Calculated properties

Formula; Space group; Case; Theory; E_surf [J/m^2]
PtPSCl(100) surface; Pc, No. 7; -; DFT (r2SCAN); 0.0
IrBi2; C2/m; (110) surface, 7.8 Å film; DFT-PBEsol; 1.0